Computed values

HSE06 gives trigonal AgLaK2I6 (space group P-3m1, #164) a lowest optical phonon at the zone centre (negative if imaginary) of -33.37 cm⁻¹. r²SCAN gives tetragonal In2Sc2La (space group P4/mbm, #127) a unscreened plasma energy of free electrons of 2.87 eV, a least unscreened plasma energy over polarisations of 2.07 eV, a lowest plasmon of 12.14 eV, a plasmonic quality −ε1/ε2 at 633 nm of 0.07, a sunlight absorbed by an opaque piece of 45 % and a daylight through a 10 nm film of 27 %.